La2Mo2O7 [I41/a] was studied in r²SCAN+U, where its magnetization M equals 0.36 μB per atom. Within r²SCAN+rVV10, hexagonal ordered W0.5Mo0.5Te2 [#187] is found to have a magnetization M of 0.00 μB per atom. Fe3Pt4Cu [P4/mmm] was studied in GGA-PBEsol, where its magnetization M equals 1.22 μB per atom. Cs8Ag2HgO [P-1] was studied in r²SCAN, where its magnetization M equals 0.00 μB per atom. Ti5N4 [I4/m] was studied in r²SCAN (remark: the magnetic order is undecided), where its magnetization M equals 0.00 μB per atom. Mn5Fe [C2/m] was studied in r²SCAN, where its magnetization M equals 0.00 μB per atom. Within r²SCAN, trigonal potassium sodium mercury fluoride K3Na2HgF9 [#164] is found to have a magnetization M of 0.13 μB per atom. Within r²SCAN, hexagonal cerium cobalt phosphide Ce2Co12P7 [#174] is found to have a magnetization M of 0.34 μB per atom. Y2Co2Te [P-6m2] was studied in MN15-L, where its magnetization M equals 0.48 μB per atom. tetragonal Sr5P2O2 [#123] was studied in r²SCAN, where its magnetization M equals 0.00 μB per atom. YMnAl4 [Pmma] was studied in r²SCAN, where its magnetization M equals 0.28 μB per atom. Within r²SCAN, tetragonal HgFeAsO [#129] is found to have a magnetization M of 0.00 μB per atom. cubic Nb-Mo-Ru-Ir compound NbMoRuIr [#216] was studied in r²SCAN, where its magnetization M equals 0.37 μB per atom. monoclinic AgRuS2O8 [#12] was studied in r²SCAN, where its magnetization M equals 0.00 μB per atom. RaPuS3 [Pnma] was studied in r²SCAN+rVV10, where its magnetization M equals 0.80 μB per atom. tetragonal Ni-Ag compound Ni5Ag [#123] was studied in GGA-PBEsol, where its magnetization M equals 0.47 μB per atom.